HfTe in I4_1md was studied in r²SCAN, where its unit cell volume equals 187.2 Å³ and its number of formula units Z equals 4.
Within HSE06+D3, MoH3F3 in R3m is found to have a unit cell volume (hexagonal axes) of 174.0 Å³ and a number of atoms in the cell of 21.
YTiCu in P4/nmm was studied in HSE, where its unit cell volume equals 122.0 Å³ and its number of formula units Z equals 2.
RbZnSb in P6_3/mmc was studied in r2SCAN+rVV10, where its unit cell volume equals 197.1 Å³ and its number of atoms in the cell equals 6.
Within HSE, Ca2NH (dicalcium nitride hydride) in Fd-3m is found to have a unit cell volume (64 atoms) of 1023 Å³.
IrNiGeSi in Pmc2_1 was studied in GGA-PBEsol, where its unit cell volume equals 109.6 Å³, its number of atoms in the cell equals 8 and its volume per atom equals 13.70 Å³.
Within GGA-PBEsol, Sc3Al2N5 in C2/m is found to have a unit cell volume of 202.4 Å³, a number of formula units Z of 2 and a volume per atom of 10.12 Å³.
Within r2SCAN+rVV10, PbF2 (plumbous fluoride) in P-3m1 is found to have a unit cell volume (Z = 1) of 50.19 Å³.
Within GGA-PBE, Cs3MnTe3 in P6_3/m is found to have a unit cell volume (Z = 2) of 803.0 Å³.
Sc6Co3NiZn2 in I4mm was studied in HISS (remark: doubtful), where its unit cell volume equals 417.5 Å³ and its number of atoms in the cell equals 24.
Within r2SCAN+rVV10, NaNbTe2 in P2_1/m is found to have a unit cell volume of 201.0 Å³ and a number of atoms in the cell of 8.
Within optB86b-vdW, HfCd in P4/nmm is found to have a unit cell volume (Z = 2) of 83.92 Å³.
K3RbPd2H4 in Amm2 was studied in r²SCAN, where its unit cell volume equals 429.1 Å³ and its number of formula units Z equals 2.
Sn3Se2Te in P-3m1 was studied in rev-vdW-DF2, where its unit cell volume (Z = 1) equals 173.5 Å³.
delta-TiCu in P4/mmm was studied in LDA, where its unit cell volume equals 26.35 Å³ and its number of atoms in the cell equals 2.
Pd3S in Cmcm was studied in GGA-PBEsol, where its unit cell volume equals 242.5 Å³, its number of formula units Z equals 4 and its volume per atom equals 15.15 Å³.